Computed values

Calculations on BaZrZn4 (space group P6/mmm) with r2SCAN yield an intensity reflection coefficient at 450 nm of 51 %, an intensity reflection coefficient at 550 nm of 52 %, an intensity reflection coefficient at 633 nm of 53 % and an intensity reflection coefficient at 650 nm of 53 %.
Calculations on SrMgAu4Al2 (space group R-3m, No. 166) with r2SCAN yield an unscreened Drude plasma energy of 5.80 eV, a lowest principal unscreened plasma frequency of 3.56 eV, a lowest volume plasmon energy E_p of 11.20 eV, a quasi-static Q_LSPR (−ε_1/ε_2) at 633 nm of 0.95, a solar absorptance at zero transmittance of 26 % and a VLT (10 nm film) of 28 %.